Within DFT (PBEsol), ScPt2Sn [Fm-3m] is found to have a cell volume V (16 atoms) of 278.6 Å³.
Within r2SCAN meta-GGA, Li1 Rb2 Sb2 Sc1 [#49] is found to have a cell volume V (12 atoms) of 418.0 Å³ and a volume per atom of 34.83 Å³.
C3 N3 Nb2 Zr4 [#6] was studied in DFT (PBEsol), where its cell volume V (12 atoms) equals 140.6 Å³ and its volume per atom equals 11.72 Å³.
Al1 Bi2 Tl1 [#122] was studied in r2SCAN meta-GGA, where its cell volume V (Z = 4) equals 582.7 Å³.
Within r2SCAN meta-GGA, Ni1 Pt2 Te6 [#162] is found to have a cell volume V of 225.3 Å³ and a number of formula units Z of 1.
Within DFT (PBEsol), elpasolite Cs2NaScBr6 [Fm-3m] is found to have a cell volume V of 1326 Å³ and a number of atoms in the cell of 40.
Within r2SCAN+rVV10, γ-indium(III) selenide is found to have a cell volume V of 866.4 Å³ and a number of atoms in the cell of 30.
Mo3ReS8 [P-6m2] was studied in GFN1-xTB (tight binding) (remark: doubtful: it relaxed to a cell whose proportions differ from the given one's by over 8%), where its cell volume V equals 213.0 Å³ and its number of formula units Z equals 1.
K3SrCm2O6 [C2/m] was studied in r2SCAN meta-GGA, where its cell volume V (24 atoms) equals 415.7 Å³.
Cr2 K1 Se4 Tl1 [#10] was studied in r2SCAN meta-GGA, where its cell volume V equals 188.3 Å³, its number of atoms in the cell equals 8 and its volume per atom equals 23.54 Å³.
Within r2SCAN+U+rVV10, O2 Te1 V1 [#12] is found to have a cell volume V (8 atoms) of 128.2 Å³.
Within DFT (PBEsol), HfGe2Si3N8 [Pm] is found to have a cell volume V of 167.7 Å³, a number of atoms in the cell of 14 and a volume per atom of 11.98 Å³.
N4 U1 W1 [#123] was studied in DFT (PBEsol), where its cell volume V (Z = 1) equals 64.36 Å³.
Within r2SCAN+rVV10, pyrochlore neodymium zirconate is found to have a cell volume V of 1219 Å³ and a number of formula units Z of 8.
Within r2SCAN meta-GGA, Fe14 Mn1 Rh1 [#65] is found to have a cell volume V (32 atoms) of 389.4 Å³.
C7 Si5 [#8] was studied in PET-MAD-S 1.6 (machine-learned potential), where its cell volume V (24 atoms) equals 253.9 Å³ and its volume per atom equals 10.58 Å³.
Ge3 N8 Si2 Sn1 [#6] was studied in r2SCAN meta-GGA, where its cell volume V (14 atoms) equals 172.4 Å³.
Within r2SCAN meta-GGA, SnTe [R-3m] is found to have a cell volume V (hexagonal axes, Z = 6) of 428.6 Å³.
C10H10Fe [#14] was studied in r2SCAN+D3(BJ), where its cell volume V (42 atoms) equals 371.5 Å³ and its volume per atom equals 8.844 Å³.
MoRhCo [P21/m] was studied in DFT (PBEsol), where its cell volume V equals 77.18 Å³ and its number of formula units Z equals 2.
Within r2SCAN meta-GGA, Mo3O5(OH) [P21/c] is found to have a cell volume V (Z = 4) of 405.6 Å³ and a volume per atom of 10.14 Å³.
Na3Sr2TaO6 [Fddd] was studied in r2SCAN meta-GGA, where its cell volume V equals 1315 Å³, its number of formula units Z equals 8 and its volume per atom equals 13.70 Å³.
Within DFT (PBEsol), Ba2 Ca1 Ru1 Se6 [#12] is found to have a cell volume V of 535.1 Å³ and a number of atoms in the cell of 20.
Within DFT (PBEsol), half-Heusler magnesium silver antimonide is found to have a cell volume V of 270.8 Å³, a number of formula units Z of 4 and a volume per atom of 22.57 Å³.
Within r2SCAN+D3(BJ), As1 Ga1 S1 Si1 [#156] is found to have a cell volume V (4 atoms) of 89.04 Å³.
Ga4 Ge1 Pb4 S12 [#114] was studied in DFT (PBEsol), where its cell volume V equals 969.8 Å³, its number of formula units Z equals 2 and its volume per atom equals 23.09 Å³.
Within optB88-vdW, langbeinite thallium cadmium sulfate is found to have a cell volume V (Z = 4) of 1119 Å³.
Within DFT (PBE), alpha-quartz silica is found to have a cell volume V of 118.1 Å³ and a number of formula units Z of 3.
Mo2 V1 [#164] was studied in r2SCAN meta-GGA, where its cell volume V equals 44.37 Å³ and its number of formula units Z equals 1.
Within HSE06 hybrid DFT, Ga5 In1 P6 [#146] is found to have a cell volume V (hexagonal axes) of 763.7 Å³ and a number of atoms in the cell of 36.
Within r2SCAN meta-GGA, As1 B2 P1 [#115] is found to have a cell volume V (Z = 1) of 50.53 Å³.
Al1 Cr1 Mn1 W1 [#216] was studied in HSE06 hybrid DFT (remark: doubtful), where its cell volume V equals 240.5 Å³ and its number of atoms in the cell equals 16.